First-principles data

MACE-MPA-0 (machine-learned potential) run on MgZn5Te6 (P3m1) finished: cell volume (12 atoms) = 367.9 Å³
PBE run on Li2Ti3NbO8 (R-3m) finished: unit cell volume (hexagonal axes, 42 atoms) = 465.2 Å³
PET-OMat-S (machine-learned potential) run on Cu2S (R-3m) finished: cell volume V (hexagonal axes) = 378.4 Å³, number of atoms in the cell = 18
PBEsol run on HfPdPb (F-43m) finished: unit cell volume (Z = 4) = 257.4 Å³
PET-OMAD-S (machine-learned potential) run on fluorite-type NbH2 (Fm-3m) finished: volume of the unit cell = 92.18 Å³, number of atoms in the cell = 12
rigid-ion Morse (force field) run on LN-type ZnSnO3 finished: volume of the unit cell (hexagonal axes, 30 atoms) = 330.9 Å³
PBEsol run on Zr4RuAlC2 (P-6m2) finished: unit cell volume = 128.6 Å³, number of atoms in the cell = 8
MACE-MPA-0 (machine-learned potential) run on Pb2SeTe (R-3m) finished: cell volume V (hexagonal axes) = 393.2 Å³, number of formula units Z = 3, volume per atom = 32.77 Å³
PBEsol run on TaGe (F-43m) finished: volume of the conventional unit cell (8 atoms) = 196.6 Å³
r2SCAN run on Ba3FeIrO7 (I4mm) finished: unit cell volume (Z = 2) = 342.5 Å³
r2SCAN run on MoIr (P-6m2) finished: volume of the conventional unit cell = 29.48 Å³, number of formula units Z = 1, volume per atom = 14.74 Å³
r2SCAN run on α-BiB3O6 (C2) finished: unit cell volume (Z = 2) = 227.4 Å³, volume per atom = 11.37 Å³